Calculated properties

PBEsol+DMFT at 600 K with U = 6.9 eV and a fixed double counting, paramagnetic, with an assumed rate for phonons gives rhombohedral CuCo8Hf3 (space group R3m, No. 160) (u: 6.9, double counting: fixed, bands: pbesol, kelvin: 600) (remark: with mostly assumed scattering) a paramagnetic-state electrical resistivity at 600 K from dynamical mean-field theory of 99 μΩ cm and a DMFT thermopower in the paramagnetic state at 600 K of -21.7 uV/K.